DFT results

Within r2SCAN, La4B2N5 in C2/m is found to have an electron occupation of the 2p subshell per nitrogen atom of 3.9 and a N 2p-band center vs. E_F (occupied states) of -3.30 eV.
Within r2SCAN, monoclinic Ti₄NbFe in No. 12 is found to have an electron occupation of the 3d subshell per titanium atom of 2.9, a Ti 3d-band center vs. E_F (occupied states) of -1.51 eV, an electron occupation of the 4d subshell per niobium atom of 4.5, a Nb 4d-band center vs. E_F (occupied states) of -1.83 eV, an electron occupation of the 3d subshell per iron atom of 6.9 and a Fe 3d-band center vs. E_F (occupied states) of -1.93 eV.
Y2ScPt2 in P4/mbm was studied in r2SCAN, where its electron occupation of the 4d subshell per yttrium atom equals 2.0, its Y 4d-band center vs. E_F (occupied states) equals -2.72 eV, its electron occupation of the 3d subshell per scandium atom equals 1.7, its Sc 3d-band center vs. E_F (occupied states) equals -1.99 eV, its electron occupation of the 5d subshell per platinum atom equals 9.0 and its Pt 5d-band center vs. E_F (occupied states) equals -3.79 eV.
orthorhombic LiCaBO₃ in No. 61 was studied in r2SCAN, where its electron occupation of the 2p subshell per boron atom equals 1.1, its normalized first moment of the occupied B 2p projected density of states about the VBM equals -4.13 eV, its electron occupation of the 2p subshell per oxygen atom equals 5.1 and its normalized first moment of the occupied O 2p projected density of states about the VBM equals -2.38 eV.
Within r2SCAN, trigonal Zr₈In₂C₃N₃ in No. 164 is found to have an electron occupation of the 2p subshell per carbon atom of 3.3, a C 2p-band center vs. E_F (occupied states) of -3.06 eV, an electron occupation of the 2p subshell per nitrogen atom of 4.1 and a N 2p-band center vs. E_F (occupied states) of -5.31 eV.
orthorhombic Na₄PbF₆ in No. 63 was studied in r2SCAN, where its electron occupation of the 6s subshell per lead atom equals 1.9, its normalized first moment of the occupied Pb 6s projected density of states about the VBM equals -4.38 eV, its electron occupation of the 6p subshell per lead atom equals 0.7, its normalized first moment of the occupied Pb 6p projected density of states about the VBM equals -3.03 eV, its electron occupation of the 2p subshell per fluorine atom equals 5.8 and its normalized first moment of the occupied F 2p projected density of states about the VBM equals -1.94 eV.
Within r2SCAN, Zr4Co2In5 in P2/m is found to have an electron occupation of the 5p subshell per indium atom of 2.2 and an In 5p-band center vs. E_F (occupied states) of -2.83 eV.
Within r2SCAN, tetragonal Zr₂FePtBi₂ in No. 122 is found to have an electron occupation of the 6s subshell per bismuth atom of 1.6, a normalized first moment of the occupied Bi 6s projected density of states about the VBM of -11.68 eV, an electron occupation of the 6p subshell per bismuth atom of 3.6 and a normalized first moment of the occupied Bi 6p projected density of states about the VBM of -3.47 eV.